DFT results

| Formula | Space group | System | Method | Result |
|---|---|---|---|---|
| La2MgN | R3m | - | r2SCAN+rVV10 | volume 26.1 Å³ per atom |
| ZnGa4As4S | R3m | electrons | HSE06 with spin–orbit coupling | Seebeck coefficient at 900 K (doping 1e+18 per cm³) -405 μV/K; Seebeck coefficient at 900 K (doping 1e+19 per cm³) -242 μV/K; Seebeck coefficient at 900 K (doping 1e+20 per cm³) -163 μV/K |